Calculated properties

1. Ga1 S5 Sc1 Sr2 (space group Cmc2_1), fluorine atom occupying a sulfur lattice site, Wyckoff position 4a (0, 0.35, 0.68): r²SCAN with HSE06 band edges (remark: further charges may be stable) unpaired electrons (charge +1) 0.00, unpaired electrons (charge 0) 1
2. As1 Cd2 Na3 O6 (space group C2/m), hydrogen interstitial: r²SCAN with HSE06 band edges (remark: further charges may be stable) unpaired electrons (charge +1) 0.00, unpaired electrons (charge 0) 1
3. O6 Sc2 W1 (space group P4_2/mnm), vacancy on the tungsten sublattice: r²SCAN with HSE06 band edges unpaired electrons (charge -6) 0.00
4. potassium triniobate (space group Cmcm), fluorine atom occupying an oxygen lattice site, 8f site, fractional coordinates 0, 0.43, 0.56: r²SCAN with HSE06 band edges (remark: further charges may be stable) unpaired electrons (charge +1) 0.00, unpaired electrons (charge 0) 1
5. Ca3Al2N4 (space group C2/c), interstitial N: r²SCAN with HSE06 band edges unpaired electrons (charge +2) 1, unpaired electrons (charge 0) 1, unpaired electrons (charge -1) 0.00
6. α-silicon nitride, hydrogen atom occupying a nitrogen lattice site, Wyckoff position 2a (0, 0, 0.29): r²SCAN with HSE06 band edges (remark: further charges may be stable) unpaired electrons (charge +2) 0.00, unpaired electrons (charge 0) 0.00, unpaired electrons (charge -1) 1, unpaired electrons (charge -2) 0.00
7. LaB3O6 (space group C2/c), Be on B's site, site 4e at 0 0.78 0.25: r²SCAN with HSE06 band edges (remark: further charges may be stable) unpaired electrons (charge 0) 1, unpaired electrons (charge -1) 0.00
8. TlAlSiO4 (space group Pnma), Pb on Tl's site: r²SCAN with HSE06 band edges (remark: further charges may be stable) unpaired electrons (charge +1) 0.00, unpaired electrons (charge 0) 1
9. Ag1 Al3 As2 Se2 (space group P-4m2), europium atom occupying a silver lattice site: r²SCAN with HSE06 band edges (remark: further charges may be stable) unpaired electrons (charge +1) 7
10. 1:2 ordered perovskite barium magnesium niobate, tungsten atom occupying a niobium lattice site: r²SCAN with HSE06 band edges (remark: further charges may be stable) unpaired electrons (charge +1) 0.00, unpaired electrons (charge 0) 1
11. Ag1 Ba1 La1 S1 Se2 (space group Cmcm), vacancy on the barium sublattice: r²SCAN+rVV10 with HSE06 band edges unpaired electrons (charge -1) 1, unpaired electrons (charge -2) 0.00
12. Ir1 O9 V3 (space group C2/c), interstitial vanadium: r²SCAN with HSE06 band edges unpaired electrons (charge 0) 3